First-principles data

trigonal HgMnGe2Te2O12 (P-3, no. 147)
functional: r²SCAN+U
calculated minimum direct band gap: 1.34 eV

Co3S4 (Fd-3m)
functional: HSEsol
calculated minimum direct band gap: 2.07 eV

tetragonal Mg3Sb2 (I-42d, no. 122)
functional: HSE06
calculated minimum direct band gap: 1.69 eV

PaCu5 (F-43m)
functional: HSE06
calculated minimum direct band gap: 0.82 eV
calculated E_gap with SO coupling: 0.26 eV
calculated smallest same-k valence-to-conduction gap with SOC: 0.61 eV

monoclinic RbY3Hf2O9 (P21/m, no. 11)
functional: HSE06
calculated minimum direct band gap: 5.29 eV

orthorhombic Cs2LiVSe4 (Fddd, no. 70)
functional: HSE06
calculated minimum direct band gap: 2.03 eV
calculated E_gap with SO coupling: 2.02 eV

delta′-SrSiO3 (P21/c, no. 14)
functional: HSE06
calculated minimum direct band gap: 6.53 eV

monoclinic Rb2UTe3 (C2/m, no. 12)
functional: HSE06
calculated minimum direct band gap: 2.01 eV